{"formula": "zinc blende SiGe", "xc": "SevenNet-l3i5 (machine-learned potential)", "volume of the conventional unit cell [Å³]": 175.0, "number of formula units Z": 4}
{"formula": "BAlN2", "sg": "P-4m2", "xc": "DFT-PBEsol", "volume of the conventional unit cell (4 atoms) [Å³]": 32.25}
{"formula": "ZrPtCoAl", "sg": "F-43m", "xc": "PET-OMat-S (machine-learned potential)", "remark": "not the ground state", "unit-cell volume [Å³]": 253.1, "number of formula units Z": 4}
{"formula": "TaIr2Co", "sg": "Amm2", "xc": "MACE-MPA-0 (machine-learned potential)", "unit cell volume (Z = 4) [Å³]": 227.3, "volume per atom [Å³]": 14.21}
{"formula": "Ti5AlGeSi8", "sg": "I4_1/a", "xc": "DFT-r2SCAN", "cell volume (Z = 8) [Å³]": 1739}
{"formula": "Tl2S (thallous sulfide)", "sg": "P-3m1", "xc": "r2SCAN+rVV10", "unit cell volume (3 atoms) [Å³]": 90.00}
{"formula": "La2GaAl2Sn", "sg": "Amm2", "xc": "MACE-MPA-0 (machine-learned potential)", "conventional cell volume (Z = 2) [Å³]": 308.8}
{"formula": "Sr7MgNb16O32", "sg": "Cm", "xc": "r2SCANh", "unit cell volume (112 atoms) [Å³]": 1468}
{"formula": "NbNi2", "sg": "I4/mmm", "xc": "DFT-PBEsol", "volume of the unit cell [Å³]": 76.85, "number of formula units Z": 2}
{"formula": "B35 iron germanide", "xc": "DFT-PBE", "cell volume V (6 atoms) [Å³]": 86.21}
{"formula": "CoNi4H", "sg": "P2/m", "xc": "DFT-r2SCAN", "cell volume V [Å³]": 109.9, "number of formula units Z": 2}
{"formula": "Na2Zn3(SeO3)4", "sg": "C2/c", "xc": "PBE+D3", "unit-cell volume [Å³]": 1202, "number of atoms in the cell": 84}
{"formula": "Al2GeSe", "sg": "Pmmm", "xc": "TM", "volume of the unit cell (4 atoms) [Å³]": 72.96, "volume per atom [Å³]": 18.24}
{"formula": "Zr2TiNi3PdAs4", "sg": "Pm", "xc": "DFT-r2SCAN", "unit cell volume (Z = 1) [Å³]": 177.9}
{"formula": "Sb8S9", "sg": "R-3m", "xc": "SevenNet-l3i5+D3(BJ) (machine-learned potential)", "unit cell volume (hexagonal axes) [Å³]": 1220, "number of formula units Z": 3}
{"formula": "Ag2PbO2 (silver plumbite)", "sg": "C2/c", "xc": "WC", "unit cell volume (20 atoms) [Å³]": 345.3}